Simulation summary

Within WC, cubic Ba2ZrSnO6 (Fm-3m, No. 225) is found to have a unit cell volume of 579.9 Å³, a number of formula units Z of 4 and a volume per atom of 14.50 Å³.

Within r2SCAN+rVV10, cubic LiAg3TiSe4 (P-43m, No. 215) is found to have a unit cell volume (Z = 1) of 224.4 Å³.

Within DFT-PBEsol, tetragonal Sr2Pt3AuPb4 (P-4m2, No. 115) is found to have a unit cell volume (Z = 1) of 251.8 Å³.

monoclinic Sr2HfGeO6 (C2/m, No. 12) was studied in r2SCAN+rVV10, where its unit cell volume (20 atoms) equals 244.0 Å³.